compound; symmetry; theory; result
SnZrBa₂O₆; P4/mmm, #123; PBEsol; "volume of the unit cell 143.1 Å³; number of formula units Z 1; volume per atom 14.31 Å³"
zabuyelite (Li2CO3); C2/c; r2SCAN; "volume of the unit cell (Z = 4) 231.1 Å³; volume per atom 9.630 Å³"
tetragonal TiCaO₃; I4/mcm, #140; rigid-ion Morse (force field); "volume of the unit cell 225.7 Å³; number of atoms in the cell 20"
TiHf₂O₆; Immm, #71; MACE-MPA-0 (machine-learned potential); volume of the unit cell (Z = 2) 187.3 Å³
SrPb3; Pm-3m; r2SCAN; volume of the unit cell (4 atoms) 125.7 Å³
SnMgP₂; R3m, #160; LDA; volume of the unit cell (hexagonal axes, 12 atoms) 292.1 Å³
NbWCN; P4/mmm, #123; PBEsol; "volume of the unit cell (4 atoms) 41.76 Å³; volume per atom 10.44 Å³"
AuLa₂LiO₂Se₂; P4̄m2, #115; r2SCAN; "volume of the unit cell (Z = 1) 154.9 Å³; volume per atom 19.37 Å³"
SnCuLiF₆; P312, #149; r2SCAN; volume of the unit cell (Z = 1) 106.4 Å³
GaAu₅Ca; I4̄m2, #119; PET-OMAD-S (machine-learned potential); volume of the unit cell (14 atoms) 259.0 Å³
ordered Sn₀.₂₅Si₀.₇₅; Pm, #6; rev-vdW-DF2; "volume of the unit cell 284.8 Å³; number of atoms in the cell 12"
PtNiW; Pmmn, #59; r2SCAN; "volume of the unit cell 82.68 Å³; number of atoms in the cell 6; volume per atom 13.78 Å³"
In₂₀Bi₁₁AsSe₄₈; F222, #22; HSEsol; volume of the unit cell (Z = 4) 8870 Å³
Al₄Bi₂O₉; Pbam, #55; r2SCAN; "volume of the unit cell 358.2 Å³; number of formula units Z 2"
PdKRb₂F₆; I4/m, #87; r2SCAN; "volume of the unit cell 358.2 Å³; number of atoms in the cell 20"
Al₃Ga₄Sb₄As₃; Imm2, #44; r2SCAN; "volume of the unit cell 738.9 Å³; number of formula units Z 2"
AuSe; C2/m; r²SCAN+rVV10; volume of the unit cell (Z = 4) 187.3 Å³
TiRb₂F₅; P4/mmm, #123; r2SCAN; "volume of the unit cell 154.8 Å³; number of atoms in the cell 8; volume per atom 19.35 Å³"
VTlRbO₃; P2₁/m, #11; r²SCAN+U; "volume of the unit cell (12 atoms) 242.4 Å³; volume per atom 20.20 Å³"
LaCoRuO6; P312; r²SCAN+U; "volume of the unit cell 112.9 Å³; number of atoms in the cell 9"
NbTa₂C₃; Pmc2₁, #26; PBE; "volume of the unit cell 145.5 Å³; number of formula units Z 2; volume per atom 12.13 Å³"
Ni₂LuB₂C; I4/mmm, #139; PET-OMat-S (machine-learned potential); "volume of the unit cell (12 atoms) 126.3 Å³; volume per atom 10.53 Å³"
PtMg₂Li; Fm3̄m, #225; r2SCAN; "volume of the unit cell 259.8 Å³; number of formula units Z 4"
MoN₂; P6̄m2, #187; PET-OMAD-S (machine-learned potential); "volume of the unit cell (3 atoms) 27.88 Å³; volume per atom 9.295 Å³"